## Hf10Ta2Be4HgSi8Te4 [C2/m]
r2SCAN+rVV10 results
elongation of the equilibrium crystal shape: 1.03
equilibrium crystal shape (ECS) flatness: 8.08
dominant facet family's share of the equilibrium crystal shape (ECS) area: 81 %
area-weighted mean surface energy from the Wulff construction: 0.44 J/m2

## Ba2TaO4 [I4/mmm], +0.8% uniaxial strain along [001]
r2SCAN+rVV10 results
calculated band-gap energy: 0.00 eV